Computed values

MnKCsF₂Cl₄ (I4̄m2)
functional: PBEsol+U
unit cell volume (18 atoms): 440.6 Å³

SnSSe (R3m)
functional: PBE+D3(BJ)
volume of the conventional unit cell (hexagonal axes): 203.2 Å³
number of atoms in the cell: 9
volume per atom: 22.58 Å³

TaZr₂SeS₄Te (Cm)
functional: rVV10
unit cell volume (Z = 2): 434.2 Å³
volume per atom: 24.12 Å³

InBi (P63/mmc)
functional: PET-MAD-S 1.6 (machine-learned potential)
remark: doubtful: it relaxed to a cell whose proportions differ from the given one's by over 8%
unit cell volume: 125.2 Å³
number of atoms in the cell: 4

Bi₂Au₆In₃Sb (Cm)
functional: r2SCAN
conventional cell volume (24 atoms): 576.9 Å³

TlPbI2Br (Cmcm)
functional: r2SCAN+rVV10
unit cell volume (20 atoms): 767.4 Å³
volume per atom: 38.37 Å³

Pb2SeS (P4/mmm)
functional: LDA
volume of the conventional unit cell: 104.6 Å³
number of formula units Z: 1

Au₃Y (Pmmn)
functional: r2SCAN
unit cell volume: 158.7 Å³
number of atoms in the cell: 8

In₂Ag₃Hf₂ (C2/m)
functional: r2SCAN
conventional cell volume: 276.1 Å³
number of formula units Z: 2

Ga2Al2AsSb3 (Cm)
functional: HSE06
conventional cell volume: 440.1 Å³
number of formula units Z: 2

Pd₃Cd₂Si (R3̄m)
functional: WC
unit cell volume (hexagonal axes, 18 atoms): 291.8 Å³
volume per atom: 16.21 Å³

InZn₃Zr₂ (Pmm2)
functional: r2SCAN+SOC
cell volume: 109.6 Å³
number of atoms in the cell: 6

SnHf₂SSe₅ (P3m1)
functional: rev-vdW-DF2
cell volume: 228.5 Å³
number of atoms in the cell: 9
volume per atom: 25.39 Å³

VF3 (C2/m)
functional: r2SCAN+D3(BJ)
cell volume V: 210.2 Å³
number of formula units Z: 4
volume per atom: 13.14 Å³

Mn2SnO6 (P42/mnm)
functional: r2SCAN+rVV10
cell volume: 181.3 Å³
number of atoms in the cell: 18

NiTa₇ (I4/mmm)
functional: EAM (force field)
unit cell volume: 274.1 Å³
number of atoms in the cell: 16

SnNi₂Au (Fm3̄m)
functional: PBEsol
volume of the unit cell: 228.4 Å³
number of atoms in the cell: 16
volume per atom: 14.28 Å³

Mg3Co4Ge3 (P4/nmm)
functional: r2SCAN
unit-cell volume (Z = 8): 1183 Å³

Ir₂Ni (Immm)
functional: r2SCAN
cell volume V: 78.18 Å³
number of formula units Z: 2

Nb6Ta3Mo2Ti (Immm)
functional: PBEsol
unit cell volume: 408.1 Å³
number of formula units Z: 2

FeCaLiAs₂ (P4/nmm)
functional: r2SCAN
unit-cell volume: 180.9 Å³
number of atoms in the cell: 10

InZrLu₂ (P4/mmm)
functional: HSE06
cell volume V (Z = 1): 103.4 Å³

AlSb (F4̄3m)
functional: r2SCAN
unit cell volume: 235.4 Å³
number of formula units Z: 4

ZnGaSbTe (R3m)
functional: r2SCAN+rVV10
volume of the conventional unit cell (hexagonal axes, 12 atoms): 340.9 Å³

Ir₃Re (P6₃/mmc)
functional: PBEsol
unit cell volume: 113.0 Å³
number of atoms in the cell: 8
volume per atom: 14.13 Å³

NaCl-type NaH
functional: PBE
unit cell volume (8 atoms): 113.1 Å³

MnHg₃S₂F₆ (P3̄m1)
functional: r2SCAN+U+rVV10
volume of the unit cell (12 atoms): 212.0 Å³

GaAl₇Zn₂Pd₆Sr₄ (I4̄2m)
functional: PBEsol
cell volume V (40 atoms): 790.3 Å³
volume per atom: 19.76 Å³

Au4SnSb2 (C2/c)
functional: r2SCAN
volume of the conventional unit cell: 621.3 Å³
number of formula units Z: 4
volume per atom: 22.19 Å³

4H-Ge (P63/mmc)
functional: PBE
cell volume (8 atoms): 190.8 Å³
volume per atom: 23.86 Å³

Co₂₅Ba₆S₂₇ (P1̄)
functional: r2SCAN
conventional cell volume (58 atoms): 1054 Å³

Pd₃Cs₂Se₄ (Fmmm)
functional: HSEsol
unit cell volume (Z = 4): 1026 Å³